DFT results

Task: estimate the DFT (r2SCAN) result for Ag₂In₈Sn [P1̄, #2].
Answer: orbital-resolved DOS at EF for Ag 4d (eV⁻¹ per Ag atom) 0.053, orbital-resolved DOS at EF for In 5s (eV⁻¹ per In atom) 0.12, orbital-resolved DOS at EF for In 5p (eV⁻¹ per In atom) 0.36, orbital-resolved DOS at EF for Sn 5s (eV⁻¹ per Sn atom) 0.085 and orbital-resolved DOS at EF for Sn 5p (eV⁻¹ per Sn atom) 0.36

Q: What does DFT (r2SCAN) give for ZrCoAl [Pnma, #62]?
A: The orbital-resolved DOS at EF for Zr 4d (eV⁻¹ per Zr atom) is 0.75, the orbital-resolved DOS at EF for Co 3d (eV⁻¹ per Co atom) is 0.65 and the orbital-resolved DOS at EF for Al 3p (eV⁻¹ per Al atom) is 0.35.

Q: What does DFT (r2SCAN) give for Sc4PdZnAl2 [R-3m]?
A: The orbital-resolved DOS at EF for Sc 3d (eV⁻¹ per Sc atom) is 0.63, the orbital-resolved DOS at EF for Pd 4d (eV⁻¹ per Pd atom) is 0.29, the orbital-resolved DOS at EF for Zn 3d (eV⁻¹ per Zn atom) is 0.011 and the orbital-resolved DOS at EF for Al 3p (eV⁻¹ per Al atom) is 0.24.

Q: What does DFT (r2SCAN) give for Pd₆Cu₂Ag [Fmmm, #69]?
A: The orbital-resolved DOS at EF for Pd 4d (eV⁻¹ per Pd atom) is 0.98, the orbital-resolved DOS at EF for Cu 3d (eV⁻¹ per Cu atom) is 0.29 and the orbital-resolved DOS at EF for Ag 4d (eV⁻¹ per Ag atom) is 0.19.

Task: estimate the DFT (r2SCAN) result for NbMo₁₄Cr [P4/mmm, #123].
Answer: orbital-resolved DOS at EF for Nb 4d (eV⁻¹ per Nb atom) 0.37, orbital-resolved DOS at EF for Mo 4d (eV⁻¹ per Mo atom) 0.40 and orbital-resolved DOS at EF for Cr 3d (eV⁻¹ per Cr atom) 0.72

Task: estimate the r2SCAN+rVV10 result for TaNbCTe2 [P3m1].
Answer: orbital-resolved DOS at EF for Ta 5d (eV⁻¹ per Ta atom) 0.27, orbital-resolved DOS at EF for Nb 4d (eV⁻¹ per Nb atom) 0.32, orbital-resolved DOS at EF for C 2p (eV⁻¹ per C atom) 0.024, orbital-resolved DOS at EF for Te 5s (eV⁻¹ per Te atom) 0.004 and orbital-resolved DOS at EF for Te 5p (eV⁻¹ per Te atom) 0.12

Task: estimate the DFT (r2SCAN) result for Sc₂Cr₄Si₅ [Ibam, #72].
Answer: orbital-resolved DOS at EF for Sc 3d (eV⁻¹ per Sc atom) 0.43, orbital-resolved DOS at EF for Cr 3d (eV⁻¹ per Cr atom) 0.95 and orbital-resolved DOS at EF for Si 3p (eV⁻¹ per Si atom) 0.12

Q: What does r2SCAN+rVV10 give for PrPdSb₂ [P4/nmm, #129]?
A: The orbital-resolved DOS at EF for Pr 5d (eV⁻¹ per Pr atom) is 0.70, the orbital-resolved DOS at EF for Pd 4d (eV⁻¹ per Pd atom) is 0.52, the orbital-resolved DOS at EF for Sb 5s (eV⁻¹ per Sb atom) is 0.030 and the orbital-resolved DOS at EF for Sb 5p (eV⁻¹ per Sb atom) is 0.55.

Task: estimate the DFT (r2SCAN) result for CoPdZn₂ [P4/mmm, #123].
Answer: orbital-resolved DOS at EF for Co 3d (eV⁻¹ per Co atom) 0.33, orbital-resolved DOS at EF for Pd 4d (eV⁻¹ per Pd atom) 0.19 and orbital-resolved DOS at EF for Zn 3d (eV⁻¹ per Zn atom) 0.008

Task: estimate the DFT (r2SCAN) result for Mg5Rh6In [Immm].
Answer: orbital-resolved DOS at EF for Rh 4d (eV⁻¹ per Rh atom) 0.54, orbital-resolved DOS at EF for In 5s (eV⁻¹ per In atom) 0.075 and orbital-resolved DOS at EF for In 5p (eV⁻¹ per In atom) 0.38

Task: estimate the r2SCAN+rVV10 result for RuBrCl₂ [Ama2, #40].
Answer: orbital-resolved DOS at EF for Ru 4d (eV⁻¹ per Ru atom) 1.43, orbital-resolved DOS at EF for Br 4p (eV⁻¹ per Br atom) 0.36 and orbital-resolved DOS at EF for Cl 3p (eV⁻¹ per Cl atom) 0.26

Task: estimate the DFT (r2SCAN) result for BaPd4P2 [P42/mnm].
Answer: orbital-resolved DOS at EF for Ba 5d (eV⁻¹ per Ba atom) 0.32, orbital-resolved DOS at EF for Pd 4d (eV⁻¹ per Pd atom) 0.41 and orbital-resolved DOS at EF for P 3p (eV⁻¹ per P atom) 0.54